formula; space group; functional; result
InSb2Zn2; I4/mmm, tetragonal; r2SCAN+rVV10; "field gradient Vzz (Zn) -1.07 ×10²¹ V/m²; field gradient's asymmetry (Zn) 0.00; quadrupole coupling size (Zn) 3.15 MHz; highest NQR line (Zn) 0.944 MHz; field gradient Vzz (In) 0.89 ×10²¹ V/m²; field gradient's asymmetry (In) 0.00"
Cu2Mg9Y; I41/amd, tetragonal; r2SCAN; states at the Fermi level 0.36 per eV per atom
WMo3Se2S6; P3m1; r2SCAN + spin-orbit coupling; "valence spin splitting 0.00 meV; conduction spin splitting 3 meV"
Au2BaSn2; I4/mmm, tetragonal; r2SCAN; "field gradient Vzz (Ba) 7.35 ×10²¹ V/m²; field gradient's asymmetry (Ba) 0.00; quadrupole coupling size (Ba) 41.9 MHz; highest NQR line (Ba) 21.0 MHz; field gradient Vzz (Sn) -13.9 ×10²¹ V/m²; field gradient's asymmetry (Sn) 0.00"